Computed values

At the DFT-LDA level, AsCaI<sub>2</sub>Mg<sub>3</sub>P [Pm, no. 6] shows a cell volume V (8 atoms) of 196.4 Å³ and a volume per atom of 24.55 Å³.
According to GGA-PBEsol, MgSe<sub>4</sub>Zn<sub>3</sub> [P-4m2, no. 115] has a cell volume V of 186.4 Å³ and a number of formula units Z of 1.